W2TiMoTe8 (space group #156) was studied in rev-vdW-DF2, where its unit-cell volume equals 309.2 Å³ and its number of atoms in the cell equals 12.
Sc2CuSn6 (space group #65) was studied in r2SCAN, where its unit-cell volume (Z = 2) equals 413.5 Å³.
La6WO12 (space group #148) was studied in r2SCAN+rVV10, where its unit-cell volume (hexagonal axes) equals 905.2 Å³ and its number of atoms in the cell equals 57.
Within CHGNet 0.3.0 (machine-learned potential), polar orthorhombic ZrO2 is found to have a unit-cell volume (Z = 4) of 141.5 Å³ and a volume per atom of 11.79 Å³.
SrPtSiGe2 (space group #42) was studied in HSEsol, where its unit-cell volume (20 atoms) equals 384.7 Å³.
Within r2SCAN, SnGe (space group P3m1) is found to have a unit-cell volume of 230.4 Å³ and a number of formula units Z of 4.
Within vdW-DF2, 2-MnP4 is found to have a unit-cell volume (10 atoms) of 161.4 Å³.
Within r2SCAN, SrAl2ZrO6 (space group P4/mmm) is found to have a unit-cell volume (Z = 1) of 100.1 Å³ and a volume per atom of 10.01 Å³.